Calculated properties

Crystal	Symmetry	Method	Remark	Highest optical phonon frequency at Γ [cm-1]
DyNiSb2 (dysprosium nickel antimonide)	P4/nmm, No. 129	r²SCAN	has imaginary modes; without LO-TO splitting	210